DFT results

Calculations on BaP3 (space group C2/m, #12) with r2SCAN shifted to the HSE06 gap yield a refractive index in the long-wavelength limit of 3.15, an optical permittivity ε_opt of 9.93, a refractive index at a wavelength of 589 nm of 3.60, a zero-frequency electronic birefringence Δn(0) of 0.561, a birefringence (λ = 589 nm) of 0.494 and a photon energy hν at the 1 per micron onset of direct absorption of 0.98 eV. With r2SCAN+rVV10, we obtain for RbLiMnTe2 (space group I-4m2) an E_f of -1.06 eV/atom.